Computed values

HfNiAs in P-6m2; r²SCAN; electronic density of states at the Fermi level N(EF): 0.59 per eV per atom
MgTiPdPt in F-43m; r²SCAN; electronic density of states at the Fermi level N(EF): 0.72 per eV per atom
MgHf₂Ga₉ in P4/mmm; r²SCAN; electronic density of states at the Fermi level N(EF): 0.39 per eV per atom
Zr₃CoNiPtAl₃ in P-6; r²SCAN; electronic density of states at the Fermi level N(EF): 0.44 per eV per atom
SmCuSn in P6₃/mmc; r²SCAN; electronic density of states at the Fermi level N(EF): 0.26 per eV per atom
Nb2WO7F in Cmmm; r2SCAN+U; electronic density of states at the Fermi level N(EF): 0.16 per eV per atom
Sr2Cu3AuGe4 in P-4m2; r²SCAN; electronic density of states at the Fermi level N(EF): 0.38 per eV per atom
MgAg6Au5 in C2/m; r²SCAN; electronic density of states at the Fermi level N(EF): 0.28 per eV per atom